{"formula": "AlFe₄Si₃", "sg": "No. 146", "xc": "PBEsol", "conventional cell volume (hexagonal axes) [Å³]": 262.6, "number of formula units Z": 3, "volume per atom [Å³]": 10.94}
{"formula": "BaSrBi2O2Se3", "sg": "Cm", "xc": "PBEsol", "conventional cell volume (18 atoms) [Å³]": 449.4}
{"formula": "CoFe₂Ge", "sg": "No. 123", "xc": "rVV10", "conventional cell volume (4 atoms) [Å³]": 48.01}
{"formula": "Ti₄HfN₅", "sg": "No. 139", "xc": "HSE06", "conventional cell volume [Å³]": 197.1, "number of formula units Z": 2}
{"formula": "KCl", "xc": "PET-OMat-S+D3(BJ) (machine-learned potential)", "conventional cell volume [Å³]": 245.7, "number of formula units Z": 4}
{"formula": "Zr₂SnBaO₆", "sg": "No. 123", "xc": "PET-MAD-S 1.6 (machine-learned potential)", "conventional cell volume [Å³]": 145.6, "number of atoms in the cell": 10}
{"formula": "Ga₃Co₂Ru", "sg": "No. 123", "xc": "PET-OMat-S (machine-learned potential)", "conventional cell volume (6 atoms) [Å³]": 76.02}
{"formula": "SrSeO₃", "sg": "No. 14", "xc": "r²SCAN+rVV10", "conventional cell volume [Å³]": 299.6, "number of atoms in the cell": 20}
{"formula": "LiSr2NTe", "sg": "P4/mmm", "xc": "TPSS", "conventional cell volume [Å³]": 119.7, "number of atoms in the cell": 5}
{"formula": "Nb10V", "sg": "C2/m", "xc": "HSE06", "conventional cell volume (Z = 2) [Å³]": 384.3}
{"formula": "HfSiO₄", "sg": "No. 216", "xc": "PBE", "conventional cell volume (24 atoms) [Å³]": 554.3}
{"formula": "Co₃Ge", "sg": "No. 221", "xc": "HSE06", "conventional cell volume [Å³]": 49.07, "number of formula units Z": 1}
{"formula": "ZrTa3SiGe3Te4", "sg": "Cm", "xc": "rVV10", "conventional cell volume (Z = 2) [Å³]": 551.2}
{"formula": "Ti₃S₂Te₄", "sg": "No. 156", "xc": "BEEF-vdW", "conventional cell volume [Å³]": 237.5, "number of formula units Z": 1}
{"formula": "AlGaIn₂O₆", "sg": "No. 8", "xc": "PBE", "conventional cell volume (20 atoms) [Å³]": 254.4, "volume per atom [Å³]": 12.72}
{"formula": "Pd₂Cr₅V", "sg": "No. 115", "xc": "HSE06", "conventional cell volume [Å³]": 99.64, "number of formula units Z": 1, "volume per atom [Å³]": 12.46}